## NbKS2 in P63/mmc
r2SCAN results
average electron effective mass: 0.86 m₀

## Rb2U3O10 in I4/mmm
r2SCAN+U results
calculated density: 7.53 g cm⁻³
formation energy ΔEcp relative to the most competing phases: 144 meV per atom

## rock-salt barium sulphide in Fm-3m
GW (G0W0@LDA) results
calculated minimum direct band gap: 3.679 eV
experiment: smallest direct gap 3.94 eV (NaCl type, single crystal, 2 K, direct gap at X point)

## monoclinic silver(I) carbonate, applied [100]–[010] shear of +3.6%
PBE results
remark: doubtful
hole conductivity effective mass (directional harmonic mean): 1.162 m₀

## ordered Ga0.5Al1.5O3 in R3
r2SCAN results
B0: 251 GPa

## SrAl2Cl8 in C2/c
r2SCAN+rVV10 results
ΔEf: -2.16 eV atom⁻¹

## NaCl-type sodium bromide, -2% uniaxial strain parallel to [001]
PBEsol results
elastic strain energy: 1.945 meV per atom
uniaxial stress (+ tensile, − compressive): -0.999 GPa

## ScCrO3 in R3c, double counting: following, kelvin: 600
PBEsol+DMFT at 600 K, paramagnetic results
PM-phase electronic gap within DMFT: 2.6 eV
maximum persistent local magnetic moment along one axis in the paramagnetic state (DMFT): 2.9 μB
largest single-axis instantaneous local moment from dynamical mean-field theory: 3.05 μB

## Nb2TlKO6 in R3m
r2SCAN results
ΔEf: -2.52 eV atom⁻¹

## CrVGeC in P63mc
r2SCAN results
B0: 165 GPa

## Cr2VSi6 in I4/mmm
r2SCAN results
ΔEf: -0.30 eV atom⁻¹

## TaTlS3 in Pnma
r2SCAN results
net magnetic moment μ: 0.00 μB per atom

## Mo3VO6 in R-3
r2SCAN+U results
calculated density: 6.26 g cm⁻³
formation energy ΔEcp relative to the most competing phases: 3 meV per atom

## Au2InSb in P-6m2
r2SCAN results
lowest ω_opt(Γ) (< 0 if imaginary): 51.86 1/cm
e-ph resistivity at 300 K (I ∥ ab): 14.41 μΩ cm
phonon-limited electrical resistivity ρc at 300 K: 21.45 μΩ cm
λe-ph: 0.531
mean free path le of conduction electrons at 300 K: 8.719 nm

## EuZrNbB6 in P6mm
r2SCAN results
ΔEf: -0.74 eV atom⁻¹

## Ti2Sc2O7 in Fd-3m
mBJ results
average electron effective mass: 1.24 m₀